## Cs2TlMn2Cl7 in I4/mmm
r2SCAN+U+rVV10 results
net spin moment: 0.00 μB per atom

## La2SiO4(CO3) in P-1, temperature: 600 K
DFT (r2SCAN) results
100 × F_cubic/F_harmonic at classical thermal displacements: 18
percentage share of four-phonon interactions in the scattering of heat-conducting phonons: 23
off-diagonal contribution to lattice thermal conductivity in percent: 36

## chalcopyrite copper thiogallate in I-42d, r2SCAN-D4 optimized structure
DFT (r2SCAN) results
high-frequency dielectric constant: 7.39
experimental value: electronic permittivity = 6.15 (298 K)

## KBeGaCl4 in P21/m
r2SCAN + spin-orbit coupling results
valence-band spin splitting: 0.00 meV
valence-band spin-splitting coefficient α: 0.00 eV Å
energy separation of the spin-split conduction bands: 0.00 meV
spin-splitting strength α in the conduction band: 0.00 eV Å

## Zr3Si(110) (P42/n) deposited on BiTaO4(010) (Pnna)
r2SCAN+rVV10 results
remark: this method failed a lab check: work of separation
interface separation energy: 2.83 J/m²

## Rh2AuSi4 in R-3m
DFT (r2SCAN) results
width of the energy range where the principal components of Re ε differ in sign: 0.00 eV
average imaginary part of the interband relative permittivity (800–2500 nm): 22

## SrSn2S3 in I4/mmm
AM05 results
remark: doubtful
calculated electronic band gap: 0.25 eV

## Ag2ZnSnTe3S in Cm
r2SCAN+rVV10 results
calculated band gap with SOC: 0.00 eV

## Hf2ZrB4N in R-3m
DFT (r2SCAN) results
net spin moment: 0.00 μB per atom

## TaB2(10-11) (P6/mmm) deposited on Y2SiO5(20-1) (C2/c)
r2SCAN+rVV10 results
d_min (film–substrate): 1.50 angstrom
interface dipole (ID): 1.22 eV

## BaTa2O3(PO4)2 in R-3m, holes
r2SCAN + spin-orbit coupling results
300 K Seebeck coefficient when doped to 1e+18 carriers per cubic centimeter: 744 μV/K
300 K Seebeck coefficient when doped to 1e+19 carriers per cubic centimeter: 546 μV/K
300 K Seebeck coefficient when doped to 1e+20 carriers per cubic centimeter: 348 μV/K
300 K Seebeck coefficient when doped to 1e+21 carriers per cubic centimeter: 150 μV/K

## Cd2Zn3S4Se in Imm2
DFT (r2SCAN) results
volume: 22.4 Å³ per atom

## CdZnTeSe in R3m
HSE06+D3 results
calculated minimum direct band gap: 1.72 eV
crystallographic density Dx: 5.78 g/cm3
energy relative to competing phases: 32 meV per atom

## LaPt2CuSi2 in P-3m1
MACE-MPA-0 (machine-learned potential) results
min. optical phonon freq. at Γ (imag. as negative): 60.05 1/cm

## La2Au3Al4Sn in P-4m2, Mössbauer signal from 119Sn nuclei
DFT (r2SCAN) results
tin isomer shift referenced to SnO2 or CaSnO3: 1.89 mm/s
ΔEQ(Sn): 1.48 mm/s
electric field gradient Vzz at Sn: -17.9 ×10²¹ V/m²
Sn-site field-gradient asymmetry parameter: 0.00

## Cu2HfTe3 in C2/m, holes
r2SCAN + spin-orbit coupling results
remark: The undoped crystal's own electrons and holes change the coefficient by 10 μV/K or more up to 10¹⁹ per cm³ at 300 K, up to 10¹⁹ at 600 K and up to 10²⁰ at 900 K, and the second set's often at heavier doping and lower temperature too. Those values, of which some even have their sign reversed, hang on the gap, and on giving electrons and holes the same relaxation time. r2SCAN usually makes a gap too narrow. HSE06 gives these bands a gap of 0.41 eV
(S²σ/τ)_max at T = 300 K: 3.2 ×10¹⁰ W/(m K² s)
(S²σ/τ)_max at T = 600 K: 7.5 ×10¹⁰ W/(m K² s)
(S²σ/τ)_max at T = 900 K: 15 ×10¹⁰ W/(m K² s)